Computed values

InAu3Sb2 in I4/mmm / HSE06 / calculated E_g (with SOC): 0.00 eV
Mn17Si2C4 in P21/m / r²SCAN / mean Mn Bader volume: 11.1 Å³ / mean Si Bader volume: 15.4 Å³ / mean C Bader volume: 9.7 Å³
PbZrO3(100)/CdTe(110) / r²SCAN+rVV10 / ideal work of separation: 0.325 J m-2 / minimum distance across the interface d_min: 2.24 angstrom / dipole-induced potential shift at the interface: -0.310 eV
PdCaTe in P63/mmc / r²SCAN / real part of the dielectric function at 633 nm: 20 / imaginary part of the dielectric constant at a wavelength of 633 nm: 6.4
ordered SrGe1.5Si0.5 in Fmmm / r²SCAN / formation enthalpy: -0.45 eV/atom
amorphous 23.7La2O3·47.3ZrO2·15.3Y2O3·13.7Ta2O5 / r²SCAN+rVV10 (remark: a learned potential made the glass) / k_min(300 K) in the Cahill-Pohl model: 0.87 W/m-K / Cahill-Pohl lower limit to the thermal conductivity at high T: 0.96 W/m-K / compressional wave velocity: 4.98 km/s / shear sound velocity: 2.59 km/s
Ga2Sc6C in Fm-3m / r²SCAN / number of electrons in occupied 3d states per Sc atom: 1.8 / Sc 3d-band center vs. E_F (occupied states): -1.81 eV / number of electrons in occupied 4s states per Ga atom: 1.3 / Ga 4s-band center vs. E_F (occupied states): -6.48 eV / number of electrons in occupied 4p states per Ga atom: 2.9 / Ga 4p-band center vs. E_F (occupied states): -1.92 eV
ZrMnO3 in R-3 / r²SCAN+U shifted to the HSE06 gap / static refractive index n(0): 2.05 / electronic contribution to the dielectric constant: 4.19 / n at 589 nm: 2.09 / long-wavelength birefringence: 0.088 / birefringence (λ = 589 nm): 0.094 / Abbe number V_d: 32
LaCa6Sr2 in P-6m2 / r²SCAN / strontium 4d density of states at the Fermi energy per eV per strontium atom: 0.67 / calcium 3d density of states at the Fermi energy per eV per calcium atom: 0.43 / lanthanum 5d density of states at the Fermi energy per eV per lanthanum atom: 0.60 / lanthanum 4f density of states at the Fermi energy per eV per lanthanum atom: 0.054
BaK2Rb3Br6 in C2/m / r²SCAN+rVV10 / mean Rb Bader volume: 30.3 Å³ / mean K Bader volume: 22.7 Å³ / mean Ba Bader volume: 32.8 Å³ / mean Br Bader volume: 48.6 Å³
Chevrel-phase Mo6BiSe8 / r²SCAN / bismuth 6s density of states at the Fermi energy per eV per bismuth atom: 0.006 / bismuth 6p density of states at the Fermi energy per eV per bismuth atom: 0.33 / molybdenum 4d density of states at the Fermi energy per eV per molybdenum atom: 0.75 / selenium 4p density of states at the Fermi energy per eV per selenium atom: 0.24
fluorite-type platinum dialuminide / r²SCAN / critical temperature for superconductivity with Coulomb parameter μ* = 0.10: 0.92 K / critical temperature for superconductivity with Coulomb parameter μ* = 0.16: 0.17 K
C7H15NO3 in P21 / r²SCAN / E_g (r2SCAN, no SOC): 5.54 eV
Ni7Mg4La23 in P63mc / r²SCAN / lanthanum 5d density of states at the Fermi energy per eV per lanthanum atom: 1.11 / lanthanum 4f density of states at the Fermi energy per eV per lanthanum atom: 0.10 / nickel 3d density of states at the Fermi energy per eV per nickel atom: 0.30
InGaAsSb in P-4m2, Pb substituting for Ga, 25% Pb / LDA / calculated energy gap between occupied and unoccupied states: 0.000 eV
Pd3Si4 in R-3m, biaxially strained by -1.2% in the (0001) plane / GGA-PBEsol / atomic volume: 15.3 A^3/atom
ferrobustamite (FeCa5Si6O18), at T = 300 K / r²SCAN+U / a-axis lattice thermal conductivity: 4.3 W/m-K / lattice thermal conductivity along the b axis: 2.9 W/m-K / lattice thermal conductivity along the c axis: 3.1 W/m-K
bismuth orthoniobate in P-1 / DD-RSH-CAM with spin-orbit coupling / calculated DD-RSH-CAM minimum direct gap minus fundamental gap: 0.03 eV
MoZrO5 in C2/c, hole-type charge carriers / HSE06+SOC / Seebeck coefficient (1e+18 cm⁻³ doping, 300 K): 688 μV/K / Seebeck coefficient (1e+19 cm⁻³ doping, 300 K): 489 μV/K / Seebeck coefficient (1e+20 cm⁻³ doping, 300 K): 290 μV/K / Seebeck coefficient (1e+21 cm⁻³ doping, 300 K): 81 μV/K
betaII-trilithium vanadate / r²SCAN / electron effective mass along a: 13 m₀ / electron effective mass m_e* along the c direction: 14 m₀ / electron m* (∥ b): 42 m₀
MoAlBa2O6 in I4/mmm / r²SCAN+U / bulk modulus divided by modulus of rigidity: 1.81 / v_l: 6.74 km/s / transverse sound velocity: 3.80 km/s / Debye sound velocity v_D: 4.23 km/s / θ_Debye: 542 K / minimum lattice thermal conductivity κ_min: 1.5 W/m-K
InCa6N5 in P63/mcm / r²SCAN / mean Ca Bader volume: 14.2 Å³ / mean In Bader volume: 23.4 Å³ / mean N Bader volume: 22.8 Å³
InZrSc2 in P4/mmm, biaxially strained by +2% in the (001) plane / HSE06 / calculated bandgap energy: 0.00 eV
MnZnY2O6 in P21/c / r²SCAN+U / ⟨q_Bader⟩(Y): 2.25 e / ⟨q_Bader⟩(Zn): 1.37 e / ⟨q_Bader⟩(Mn): 1.98 e / ⟨q_Bader⟩(O): -1.31 e